## ZrSiS(001)/CaCN2(01-12) junction
r2SCAN+rVV10 results
remark: this method failed a lab check: work of separation
work of separation: 0.708 J/m²

## In(001)/NiB(010) junction
r2SCAN+rVV10 results
work of separation: 1.86 J/m²
shortest distance across: 2.53 Å
contact potential: -1.13 eV

## Cu3Al(100)/ZnSe(110) junction
r2SCAN+rVV10 results
remark: this method failed a lab check: work of separation
work of separation: 0.92 J/m²

## Ta(100)/BaTe(100) junction
r2SCAN+rVV10 results
remark: this method failed a lab check: work of separation
work of separation: 0.997 J/m²

## Bi2TeO6(110)/BaO(100) junction, coincidence cell 2
r2SCAN+rVV10 results
work of separation: 0.888 J/m²
shortest distance across: 2.11 Å
interface dipole: 1.67 eV

## PdGe(101)/HgCdTe2(100) [zincblende (110)] junction
r2SCAN+rVV10 results
remark: this method failed a lab check: work of separation
work of separation: 0.96 J/m²

## Pm-3m NiAl(110) on P63/mmc Mg(0001)
r2SCAN+rVV10 results
work of separation: 2.07 J/m²
shortest distance across: 2.49 Å
contact potential: 1.02 eV

## Na(110)/YB2(10-11) junction
r2SCAN+rVV10 results
work of separation: 1.00 J/m²
shortest distance across: 2.71 Å
contact potential: -0.391 eV

## BeTe(110)/BaSnO3(100) junction, coincidence cell 2
r2SCAN+rVV10 results
work of separation: 1.19 J/m²
shortest distance across: 1.52 Å
interface dipole: 1.20 eV

## Yb(110)/CdZnTe2(100) [zincblende (110)] junction
r2SCAN+rVV10 results
remark: this method failed a lab check: work of separation
work of separation: 1.97 J/m²

## Nd2O2Te(103)/PbS(100) junction
r2SCAN+rVV10 results
work of separation: 0.893 J/m²
shortest distance across: 2.45 Å
interface dipole: -0.250 eV

## Ta(110) on MgF2(100) (rutile structure)
r2SCAN+rVV10 results
remark: this method failed a lab check: a work of adhesion's change between two substrates
work of separation: 0.72 J/m²
work of adhesion (at most twice the metal's surface energy): 0.72 J/m²
contact angle: 139 degrees